Calculated properties

ZrSnS2 (P63/mmc) by r²SCAN → Zr-projected spin moment magnitude from a calculation with spin-orbit coupling 0.31 μB, spin contribution to the total magnetic moment with SOC 0.77 μB per formula unit
LaY2Bi2 (P4/mbm, No. 127) by r2SCAN+rVV10 → Y-projected spin moment magnitude from a calculation with spin-orbit coupling 0.22 μB